Q: What does r²SCAN+rVV10 give for Fr5BrF4 (space group C2/m)?
A: The computed VBM–CBM gap is 4.41 eV.

Q: What does r2SCAN give for Cu$_{2}$HgSiS$_{4}$ (space group #121)?
A: The electron effective mass is 0.18 m0.

Q: What does PBEsol give for CoCu$_{7}$ (space group #225) (remark: not the ground state)?
A: The frequency of the lowest Γ-point optical mode (negative values denote imaginary frequencies) is 126.0 cm^-1.

Q: What does HSE06+D3(BJ) give for InSiTe$_{3}$ (space group #162)?
A: The computed minimum direct energy gap is 1.279 eV and the median photon energy of the optical transitions is 4.023 eV.

Task: estimate the r2SCAN result for Ca$_{3}$AgSn$_{12}$ (space group #123).
Answer: reflectance (λ = 450 nm) 79 %, reflectance (λ = 550 nm) 84 %, reflectance (λ = 633 nm) 84 % and reflectance (λ = 650 nm) 84 %

Task: estimate the r2SCAN result for Zr2AgZn (space group P4/mmm).
Answer: reflectance (λ = 450 nm) 53 %, reflectance (λ = 550 nm) 52 %, reflectance (λ = 633 nm) 55 % and reflectance (λ = 650 nm) 57 %

Q: What does r2SCAN give for AlVTa2O8 (space group I-4)?
A: The calculated density is 7.959 g/cc, the mean nearest-neighbour distance is 1.877 Å, the unit cell dimension a is 4.836 Å, the unit-cell edge length c is 10.13 Å and the mean V-site bond distance (CN = 8) is 2.231 Å.

Q: What does r2SCAN give for CaLa$_{2}$Ni$_{9}$ (space group #160)?
A: The computed VBM–CBM gap is 0.00 eV.

Q: What does PET-OMAD-S (machine-learned potential) give for Li$_{2}$SrBr$_{4}$ (space group #12)?
A: The E$_{f}$ is -1.89 eV per atom.

Task: estimate the r2SCAN result for L10 CrPt (space group P4/mmm).
Answer: calculated density 14.36 g/cc, atomisation energy per atom 5.06 eV per atom and Fermi-level density of states 0.55 per eV per atom

Task: estimate the HSE06 result for MgTa2S4 (space group Pnnm) (wavelength: 193).
Answer: HSE06 refractive index at 193 nm 2.94 and Δn at 193 nm (HSE06 bands) 0.438

Task: estimate the r²SCAN+rVV10 result for Mg$_{3}$Si$_{4}$O$_{10}$(OH)$_{2}$ (space group #2).
Answer: shear modulus 34.8 GPa, elastic modulus (E) 87.0 GPa, lateral contraction ratio ν 0.25, calculated density 2.84 g/cc, B 42.9 GPa and universal anisotropy index A^U 16
Experiment gives it a density of 2.8 g/cm³ (talc, specific gravity) and a bulk modulus of 35.5 GPa (talc, isothermal, Birch-Murnaghan fit, in situ P-V-T diffraction).

Q: What does r2SCAN give for Ni4B3 (space group Pnma) (at 600 K)?
A: The frequency below which phonons contribute 50% of κ$_{L}$ in 100 nm grains is 95 cm^-1 and the frequency below which phonons contribute 90% of κ$_{L}$ in 100 nm grains is 218 cm^-1.

Q: What does r2SCAN give for Sc$_{3}$Mg$_{2}$Ru (space group #65)?
A: The single-crystal elastic constant C44 is 60.2 GPa, the single-crystal elastic constant C55 is 55.5 GPa and the single-crystal elastic constant C66 is 40.5 GPa.

Task: estimate the r2SCAN result for La2PdPt (space group P21/m).
Answer: shear modulus 20.2 GPa, elastic modulus (E) 55.8 GPa, lateral contraction ratio ν 0.38, calculated density 9.45 g/cc, B 79.2 GPa and universal anisotropy index A^U 0.62

Q: What does r2SCAN give for SrSn(SO$_{4}$)$_{2}$ (space group #147)?
A: The formation energy relative to the convex hull is 105 meV atom⁻¹, the atomisation energy per atom is 4.67 eV per atom, the calculated density is 3.55 g/cc and the formation energy with SOC is -1.858 eV per atom.

Q: What does r2SCAN give for K$_{3}$V$_{5}$S$_{10}$ (space group #1)?
A: The net magnetization is 0.24 T.

Task: estimate the r2SCAN result for Ag$_{3}$NSeO$_{3}$ (space group #161).
Answer: formation energy relative to the convex hull 327 meV atom⁻¹, atomisation energy per atom 3.15 eV per atom and calculated density 6.46 g/cc

Task: estimate the r²SCAN+rVV10 result for amorphous ZrTiO4 (remark: a learned potential made the glass).
Answer: mass density (ρ) 4.77 g/cc

Q: What does r2SCAN give for RbPdAlF$_{6}$ (space group #62)?
A: The shear modulus is 28.6 GPa, the elastic modulus (E) is 69.8 GPa, the lateral contraction ratio ν is 0.22, the calculated density is 4.25 g/cc, the B is 39.1 GPa and the universal anisotropy index A^U is 0.76.

Q: What does r²SCAN+rVV10 give for CsGeSe$_{3}$ (space group #2)?
A: The E$_{f}$ is -0.69 eV per atom.

Q: What does r2SCAN give for ZnAs (space group #8)?
A: The bare plasma frequency ω$_{pl}$ is 1.70 eV, the square root of the mean-square Fermi velocity is 4.98 ×10⁵ m/s, the ρλ is 97.1 ×10⁻¹⁶ Ω m², the smallest intraband plasma frequency is 0.80 eV, the ω$_{p}$,max is 2.34 eV and the ρ$_{0λ}$ along the best axis is 65.7 ×10⁻¹⁶ Ω m².

Q: What does the Boltzmann equation for a metal (on r²SCAN's electron-phonon coupling, with PBEsol's spin-orbit correction) give for Cu3HfTe4 (space group P-43m)?
A: The electronic mean free path ℓ at room temperature from r²SCAN, with any spin–orbit coupling correction included is 3.1 nm, the phonon-limited electrical resistivity at room temperature is 99.41 μΩ cm, the line resistivity at 8 nm linewidth and 300 K (square cross-section, r2SCAN with any spin-orbit coupling correction) is 118.8 μΩ cm, the Drude momentum relaxation time of electrons at room temperature in r2SCAN, with any spin-orbit coupling correction included is 10.5 fs, the resistivity anisotropy ρ$_{max}$/ρ$_{min}$ (r2SCAN, with any spin-orbit correction) is 1.00 and the lowest principal value of ρ$_{e}$-ph at room temperature from r2SCAN with any correction for spin-orbit interaction is 99.41 μΩ cm.

Q: What does r2SCAN give for a (110) slab of Cu$_{2}$MnSiSe$_{4}$ (space group #31) (top layer MnSe, then CuSe, from the bulk band edges)?
A: The surface ionization potential is 5.14 eV.